{"formula": "K3La2AcS6", "sg": "C2/m, No. 12", "xc": "r2SCAN+rVV10", "volume of the conventional unit cell (Z = 2) [Å³]": 704.4}
{"formula": "CsAu3Se2", "sg": "P-3m1, No. 164", "xc": "PET-OMat-S (machine-learned potential)", "conventional cell volume (Z = 1) [Å³]": 208.1}
{"formula": "perovskite GdCoO3", "xc": "DFT (r2SCAN)", "cell volume V [Å³]": 210.6, "number of formula units Z": 4}
{"formula": "HfPtNiZn", "sg": "Imm2, No. 44", "xc": "PET-OMat-S (machine-learned potential)", "unit-cell volume [Å³]": 123.0, "number of atoms in the cell": 8}
{"formula": "CaSnSb2O8", "sg": "Cmmm, No. 65", "xc": "hybrid DFT (HSE06)", "unit-cell volume [Å³]": 297.1, "number of formula units Z": 2, "volume per atom [Å³]": 12.38}
{"formula": "SnGe2C3", "sg": "Cm, No. 8", "xc": "PET-MAD-S 1.6 (machine-learned potential)", "volume of the unit cell [Å³]": 319.4, "number of atoms in the cell": 24}
{"formula": "ZrP2Se6", "sg": "P4_2/m, No. 84", "xc": "r2SCAN+rVV10", "unit cell volume [Å³]": 485.6, "number of formula units Z": 2}
{"formula": "HfZn2Ga2", "sg": "Cmmm, No. 65", "xc": "DFT (PBE)", "cell volume V (Z = 4) [Å³]": 329.4}